Crystal & Symmetry & System & Method & Remark & Result \\
\hline
TaFeCoBe & F-43m & - & DFT-r2SCAN & - & net spin moment 0.00 μ_B/atom \\
NiSi₃P₂ & P1 & - & DFT-r2SCAN & - & elastic constant C11 189 GPa; elastic constant C12 70.0 GPa; elastic constant C13 83.5 GPa; elastic constant C22 254 GPa; elastic constant C23 48.9 GPa; elastic constant C33 222 GPa \\
TiCs₂F₆ & P-3m1 & - & DFT-HSE06 & - & calculated E_gap 7.29 eV \\
Ag₃PO₄ & I-42m & holes in the valence band & r2SCAN + SOC & The undoped crystal's own electrons and holes change the coefficient by 10 μV/K or more up to 10¹⁹ per cm³ at 600 K and up to 10²⁰ at 900 K, and the second set's often at heavier doping and lower temperature too. Those values, of which some even have their sign reversed, hang on the gap, and on giving electrons and holes the same relaxation time. r2SCAN usually makes a gap too narrow. HSE06 gives these bands a gap of 1.64 eV & Seebeck coefficient (1e+18 cm⁻³ doping, 300 K) 663 μV K⁻¹; Seebeck coefficient (1e+19 cm⁻³ doping, 300 K) 466 μV K⁻¹; Seebeck coefficient (1e+20 cm⁻³ doping, 300 K) 275 μV K⁻¹; Seebeck coefficient (1e+21 cm⁻³ doping, 300 K) 114 μV K⁻¹ \\
V₂Te₉ & C2/c & - & rev-vdW-DF2 & - & volume 30.1 Å³ per atom \\
RhAlBiO₆ & P-31c & - & DFT-r2SCAN & - & single-axis rms displacement u_rms (Bi, 0 K) 0.027 Å; single-axis rms displacement u_rms (Al, 0 K) 0.044 Å; single-axis rms displacement u_rms (Rh, 0 K) 0.029 Å; single-axis rms displacement u_rms (O, 0 K) 0.054 Å \\
C₁₄H₁₃NO₃S & P-1 & - & r2SCAN+rVV10 & - & energy above the ground-state hull 215 meV/atom; cohesion energy 5.02 eV/atom; density ρ 1.51 g/cm3 \\
C₄H₁₀N₁₆O₈ & P-1 & - & r2SCAN+rVV10 shifted to the HSE06 gap & - & refractive index at 589 nm in a direction 11° from the b axis 1.62; principal refractive index at 589 nm (32° from a) 1.83; RI at 589 nm (close to the ab-plane normal) 2.08 \\